Computed values

compound & space group & method & result \\
\hline
arsenic selenide (As2Se3) & P-3m1 & LDA & unit cell volume (5 atoms) 110.4 Å³; volume per atom 22.08 Å³ \\
GdIn3 & Pm-3m & PBE & conventional cell volume (4 atoms) 102.4 Å³ \\
zinc blende cadmium sulphide & - & PET-OMat-S+D3(BJ) (machine-learned potential) & unit cell volume 201.5 Å³; number of atoms in the cell 8; volume per atom 25.19 Å³ \\
dimanganese nitride (Mn2N) & P63/mmc & PET-OMat-S (machine-learned potential) & unit cell volume (6 atoms) 52.61 Å³ \\
ScHf(CN2)2N & Cc & r2SCAN+rVV10 & volume of the unit cell (36 atoms) 402.1 Å³ \\
Pt6GaSn & Fm-3m & OFR2 & unit cell volume 494.8 Å³; number of atoms in the cell 32 \\
Mn2NiCdSb2 & R3m & PBEsol & unit-cell volume (hexagonal axes) 359.6 Å³; number of formula units Z 3 \\
Ti3In5 & Pmmm & r2SCAN & cell volume (8 atoms) 159.3 Å³ \\
Hf3Pt2CuInGe2 & P3m1 & r2SCAN & volume of the unit cell (9 atoms) 174.2 Å³ \\
cubic cesium lead chloride & - & r2SCAN+D3(BJ) & volume of the unit cell (Z = 1) 178.5 Å³; volume per atom 35.70 Å³ \\
HgTeSe2 & C2/m & HSE06+D3 & unit cell volume (8 atoms) 223.2 Å³ \\
Sr2Ca3Mg3 & Immm & r2SCAN & cell volume (16 atoms) 593.0 Å³ \\
RuPd3P5 & Cc & r2SCAN+rVV10 & unit cell volume 2241 Å³; number of atoms in the cell 144 \\
PbSi4Ge5 & Cm & PBEsol & cell volume (Z = 2) 458.9 Å³ \\
Ag2Hg & P6/mmm & PET-OMAD-S (machine-learned potential) & conventional cell volume 54.44 Å³; number of formula units Z 1 \\
Sr4Po3S & Pm-3m & r2SCAN & cell volume V (8 atoms) 299.1 Å³ \\
CdHgTe2 & P3m1 & Stillinger-Weber (force field) & volume of the unit cell 135.3 Å³; number of formula units Z 1 \\
SrMgPt2Al & I-4m2 & PBEsol & volume of the unit cell (Z = 2) 202.1 Å³ \\
Hf2MoIn & P4/mmm & r2SCAN & conventional cell volume (4 atoms) 79.83 Å³ \\
GdAuZn2Ga & I-4m2 & r2SCAN & cell volume 187.8 Å³; number of atoms in the cell 10; volume per atom 18.78 Å³ \\
CrPdP & Pnma & r2SCAN & unit cell volume (Z = 4) 168.8 Å³; volume per atom 14.07 Å³ \\
CsKHg2SbAs & P3m1 & r2SCAN+rVV10 & volume of the conventional unit cell 203.8 Å³; number of formula units Z 1 \\
silicon carbide (SiC) & P3m1 & MACE-MPA-0 (machine-learned potential) & cell volume V 105.7 Å³; number of atoms in the cell 10 \\
Ti4FeRh & P4/mmm & r2SCAN & conventional cell volume 88.01 Å³; number of formula units Z 1 \\